Calculated properties

formula  symmetry  method  result
InNbO4 (indium niobium oxide)  Cmcm  r2SCAN  computed minimum direct energy gap 4.238 eV
C12H9ClN2O4  P-1  r2SCAN+rVV10  volume per atom 9.7 Å³/atom
Ti-Fe compound Ti4Fe  I4/m  vdW-DF-cx  DOS within ~0.2 eV of E_F 1.302 states/eV per atom
I-42d CuAlSe2(103) on I-42d AgGaS2(103), fit 2  -  r2SCAN+rVV10  interfacial separation energy per unit area 1.63 J/m^2; closest atomic contact across the interface 2.27 Å; potential energy step across the interfacial dipole layer -0.45 eV